Calculated properties

monoclinic AsBiNi in P21/c, #14 by r2SCAN meta-GGA → As 4s PDOS per atom integrated over occupied states 1.8, occupied As 4s band centre relative to EF -11.26 eV, As 4p PDOS per atom integrated over occupied states 3.6, occupied As 4p band centre relative to EF -3.67 eV
hexagonal AlSe in P63/mmc, #194, mobile holes (h⁺) by HSE06 + spin-orbit coupling → 900 K Seebeck coefficient when doped to 1e+18 carriers per cubic centimeter 628 μV K⁻¹, 900 K Seebeck coefficient when doped to 1e+19 carriers per cubic centimeter 429 μV K⁻¹, 900 K Seebeck coefficient when doped to 1e+20 carriers per cubic centimeter 232 μV K⁻¹
3C-SiC(001) covered by Zr2Si by r2SCAN meta-GGA → energy per unit interface area 1.93 J/m²
Mn6RuIr in P4/m by r2SCAN meta-GGA → unscreened Drude plasma frequency ħω_p 3.47 eV, smallest eigenvalue of the unscreened plasma frequency tensor 3.38 eV, lowest bulk plasmon energy 10.76 eV, solar absorptance of an opaque sample 41 %, visible transmittance T_vis at a film thickness of 10 nm 16 %, spectral width of the indefinite-permittivity range 0.00 eV
tetragonal Sc2Si2W in P4/mbm, #127 by r2SCAN meta-GGA → worst-axis ρ0λ 19.8 ×10⁻¹⁶ Ω m²
tetragonal LaSiZn3 in P4mm, #99 by DFT-LDA → computed band gap 0.0 eV
rhombohedral AsY5 in R-3m, #166 by r2SCAN meta-GGA → C33 71.44 GPa, C44 14.71 GPa, ν_VRH 0.306, longitudinal sound speed in the polycrystalline material 3.852 km s⁻¹, vt (polycrystal) 2.038 km s⁻¹, θD from elastic constants 213.6 K
triclinic As3Au5CaNi in P1, #1 by r2SCAN meta-GGA → E_form -0.3 eV per atom
orthorhombic Li3SbTe4 in Cmmm, #65 by PET-MAD-S 1.6 (machine-learned potential) (remark: without LO-TO splitting) → highest phonon wavenumber at q = 0 (without LO–TO splitting) 267 1/cm
cubic NiMnSb(111) on an orthorhombic HfGeTe4(010) substrate by r2SCAN+rVV10 → minimum interfacial distance 2.51 Å, interface dipole Δ -0.269 eV
MgCoMnO4 in P2/m by r2SCAN+U → average on-site plus induced spin moment μs per Co 3 μ_B, average on-site plus induced spin moment μs per Mn 3 μ_B
monoclinic B2Fe5 in C2/c, #15 by r2SCAN meta-GGA → rigidity modulus 86 GPa, Young's modulus (Y) 226 GPa